Computed values

| formula | symmetry | functional | result |
|---|---|---|---|
| orthorhombic TiV2Mo | No. 71 | r2SCAN meta-GGA | cell volume V 118.2 Å³; number of formula units Z 2 |
| CsInW2O8 | P-3m1 | PBE0 | cell volume V (Z = 1) 251.2 Å³; volume per atom 20.93 Å³ |
| monoclinic Ni2VPO7 | No. 8 | r²SCAN+rVV10 | cell volume V 238.7 Å³; number of atoms in the cell 22; volume per atom 10.85 Å³ |
| rhombohedral thallium antimony ditelluride | No. 160 | r²SCAN+rVV10 | cell volume V (hexagonal axes) 406.8 Å³; number of formula units Z 3 |
| trigonal CaMg2I3Br3 | No. 157 | r²SCAN+rVV10 | cell volume V (Z = 1) 290.3 Å³ |
| rhombohedral Mg3HgZnTe5 | No. 160 | HSE06 hybrid DFT | cell volume V (hexagonal axes, 30 atoms) 992.1 Å³ |
| orthorhombic Hf5ZrN4 | No. 47 | r2SCAN meta-GGA | cell volume V 140.6 Å³; number of atoms in the cell 10 |
| orthorhombic KIn3Cl6 | No. 26 | r²SCAN+rVV10 | cell volume V 569.2 Å³; number of atoms in the cell 20 |